Task: estimate the r2SCAN+rVV10 shifted to the HSE06 gap result for Li2PbSnBr6 in R3.
Answer: ordinary index n_o at 589 nm (E ⊥ c) 2.25 and index of refraction for c-polarized light (589 nm) 2.20

Q: What does r2SCAN shifted to the HSE06 gap give for Mg5NpN5 in C2/m, #12?
A: The 589 nm refractive index for polarization 23° off the c-axis is 2.44, the refractive index at 589 nm in a direction 44° from the a axis is 2.78 and the index of refraction at 589 nm along a principal axis tilted 18° from b is 2.81.

Task: estimate the r2SCAN shifted to the HSE06 gap result for RbK2NpO5 in Immm.
Answer: refractive index along the a axis at 589 nm 1.88, real part of the refractive index for E ∥ b at 589 nm 1.88 and index of refraction for c-polarized light (589 nm) 1.90

Task: estimate the r2SCAN+U+rVV10 shifted to the HSE06 gap result for NiPuBr6 in C2/m, #12.
Answer: real part of the refractive index for E ∥ b at 589 nm 2.19, refractive index at 589 nm in a direction 51° from the a axis 2.44 and 589 nm refractive index for polarization 33° off the c-axis 2.68

Q: What does r2SCAN+rVV10 shifted to the HSE06 gap give for KLiSrCl4 in P21/m, #11?
A: The real part of the refractive index for E ∥ b at 589 nm is 1.65, the refractive index (589 nm, nearly ⊥ bc plane) is 1.66 and the 589 nm refractive index for polarization 9° off the c-axis is 1.67.

Task: estimate the r2SCAN shifted to the HSE06 gap result for Ra2CuHgO4 in P4/mmm, #123.
Answer: ordinary index n_o at 589 nm (E ⊥ c) 2.51 and index of refraction for c-polarized light (589 nm) 2.23

Task: estimate the r2SCAN+rVV10 shifted to the HSE06 gap result for RbGaTe2 in I4/mcm.
Answer: ordinary index n_o at 589 nm (E ⊥ c) 2.73 and index of refraction for c-polarized light (589 nm) 3.07

Task: estimate the r2SCAN shifted to the HSE06 gap result for K4Ba3PaO8 in C2/m, #12.
Answer: refractive index (589 nm, nearly ⊥ bc plane) 2.41, real part of the refractive index for E ∥ b at 589 nm 1.79 and 589 nm refractive index for polarization 5° off the c-axis 1.81